orthorhombic ScSi (No. 62) was studied in r²SCAN, where its highest phonon energy equals 50 meV. Within r²SCAN, tetragonal CoNb$_4$P (No. 124) is found to have a highest phonon energy of 43 meV.